BaRh (P6₃/mmc, No. 194) by MACE-MPA-0 (machine-learned potential) => lowest zone-center optical phonon frequency (negative if imaginary) -40.65 cm^-1
Ti₂CrN (R3̄m, No. 166) by HSE06 (remark: doubtful) => lowest zone-center optical phonon frequency (negative if imaginary) 92.11 cm^-1
NiSn (P63/mmc), +1.5% uniaxial strain along [0001], other dimensions held by r2SCAN => lowest zone-center optical phonon frequency (negative if imaginary) 131.2 cm^-1
Si₃CGe₂ (I4̄m2, No. 119) by r2SCAN => lowest zone-center optical phonon frequency (negative if imaginary) 100.8 cm^-1
Ru₄PtAl₅ (P4/mmm, No. 123) by PBEsol => lowest zone-center optical phonon frequency (negative if imaginary) 69.72 cm^-1
Ni₂AuCuIn₂ (P6̄m2, No. 187) by HSE06 => lowest zone-center optical phonon frequency (negative if imaginary) -59.35 cm^-1
HfCuSn (F4̄3m, No. 216) by vdW-DF3-opt1 => lowest zone-center optical phonon frequency (negative if imaginary) 157.3 cm^-1
Au₂Pb (Fd3̄m, No. 227) by r2SCAN => lowest zone-center optical phonon frequency (negative if imaginary) -25.26 cm^-1